Simulation summary

Q: What does DFT (r2SCAN) give for NbRu₆Ga₅ (space group Cmmm, no. 65)?
A: The computed band gap is 0.00 eV.

Task: estimate the r²SCAN+rVV10 result for CaZrSe₃ (space group P6₃/mmc, no. 194).
Answer: interband contribution to ε2 at 3 eV 6.7 and interband contribution to ε2 at 5 eV 7.3

Q: What does DFT (r2SCAN) give for Mg₁₃Al₁₆ (space group I-43m, no. 217)?
A: The E_f is 0.03 eV atom⁻¹.

Q: What does r²SCAN with HSE06 band edges give for Zn vacancy in AgZnGaS3 (space group Cm) (in the growth that favours it most) (remark: further charges may be stable)?
A: The E_form (EF at midgap) is 0.71 eV.

Q: What does r²SCAN+rVV10 with HSE06 band edges give for orthorhombic CaTi₂O₄ (001) on tetragonal Cu₂CdSiTe₄ (110) (remark: this method failed a lab check: a barrier's change between two metals on one substrate)?
A: The Schottky barrier to the conduction band is 0.04 eV and the Schottky barrier to the valence band is 1.10 eV.

Task: estimate the r²SCAN with spin–orbit coupling result for BeZnSi₂As₄ (space group I-4, no. 82).
Answer: 900 K thermoelectric power (TEP) without doping -68 μV/K

Q: What does DFT (r2SCAN) give for Sr3O2(SO4) (space group Cmc21)?
A: The computed band gap is 3.00 eV.

Q: What does r²SCAN+rVV10 give for PbInNpCl₆ (space group P-31c, no. 163)?
A: The electron mass m* in the basal (ab) plane is 42 mₑ.

Task: estimate the DFT (r2SCAN) result for the (11-20) surface of Hf6NiBi2 (space group P-62m) (no spin).
Answer: surface energy γ 1.50 J/m2

Task: estimate the DFT (r2SCAN) result for Zn₅Al₂S₈ (space group I-4m2, no. 119).
Answer: G-modulus 34 GPa and Young's modulus (Y) 87 GPa

Q: What does DFT (r2SCAN) give for InGeSe (space group R-3m, no. 166)?
A: The electronic part of the relative permittivity at the r²SCAN level is 9.54.

Q: What does DFT (PBEsol) give for wurtzite CdO (space group P63mc) (+1.5% biaxial strain in the (10-10) plane)?
A: The computed band gap is 0.00 eV.
Experiment gives unstrained CdO (Fm-3m) an optical gap of 2.1 eV (mostly optical values, may exceed electronic gap).

Task: estimate the DFT (r2SCAN) result for LaRh₃(10-10) (space group P6₃/mmc, no. 194).
Answer: work function 3.25 eV

Q: What does DFT (r2SCAN) give for Sc₆GeSb₂Se₃ (space group C2/m, no. 12)?
A: The ħω_p is 3.67 eV, the root mean square (RMS) electron velocity on the Fermi surface is 5.81 ×10⁵ m/s, the ρ0λ product is 21.8 ×10⁻¹⁶ Ω m², the minimum plasma frequency is 3.52 eV, the largest principal plasma frequency is 3.86 eV and the product of resistivity and electron mean free path along the most favourable axis is 20.2 ×10⁻¹⁶ Ω m².

Task: estimate the HSE06 with spin–orbit coupling result for negative charge carriers (e⁻) in δ-WC.
Answer: Seebeck coefficient α for a doping density of 1e+18/cm³ at 900 K 14 μV/K, Seebeck coefficient α for a doping density of 1e+19/cm³ at 900 K 14 μV/K, Seebeck coefficient α for a doping density of 1e+20/cm³ at 900 K 12 μV/K and Seebeck coefficient α for a doping density of 1e+21/cm³ at 900 K 0 μV/K

Q: What does r²SCAN+rVV10 give for Ca₂ZrSe₄ (space group Pbam, no. 55) (at 300 K)?
A: The lattice contribution to the thermal conductivity is 1.5 W/m·K, the phonon thermal conductivity of the isotopically pure crystal is 1.6 W/m·K, the lattice thermal conductivity at a crystallite size of 100 nm is 1.3 W/m·K, the thermal diffusivity due to phonons is 1.0 mm²/s, the CV is 1.54 MJ/(m³ K) and the heat-capacity-weighted phonon–phonon linewidth in per cent of frequency is 5.8.

Q: What does r²SCAN+rVV10 give for CoFeSe₃ (space group C2/c, no. 15)?
A: The volume per atom is 19.1 Å³/atom.

Q: What does HSE06+D3 give for HgPtCl₆ (space group C2/m, no. 12) (+1.5% uniaxial strain along [001])?
A: The wavenumber of the lowest-lying optical phonon at the Brillouin zone centre (negative if imaginary) is 28.22 cm⁻¹.

Q: What does DFT (r2SCAN) give for La₃Ag₂Ga₄ (space group C2/m, no. 12)?
A: The spectral width of the hyperbolic regime is 0.00 eV and the mean imaginary dielectric constant ε₂ due to interband transitions at wavelengths of 800 to 2500 nm is 31.

Q: What does DFT (r2SCAN) give for MgPd₆Sn (space group P4/mmm, no. 123)?
A: The interband contribution to ε2 at 0.5 eV is 49, the interband contribution to ε2 at 0.75 eV is 41, the interband contribution to ε2 at 1 eV is 41, the interband contribution to ε2 at 1.25 eV is 34, the interband contribution to ε2 at 1.5 eV is 34 and the interband contribution to ε2 at 2 eV is 25.

Task: estimate the DFT (r2SCAN) result for AcNp2O8 (space group C2/m).
Answer: DOS at the Fermi level (SOC included) 0.71 per eV per atom

Q: What does r²SCAN with spin–orbit coupling give for MnMoF6 (space group R-3)?
A: The spin-only magnetisation is 0.31 T.

Q: What does DFT (r2SCAN) give for Mg3IrBi (space group Pmma)?
A: The volume per atom is 21.7 Å³/atom.

Task: estimate the DFT (r2SCAN) result for Dy2Ni12As7 (space group P-6).
Answer: volume per atom 13.5 Å³/atom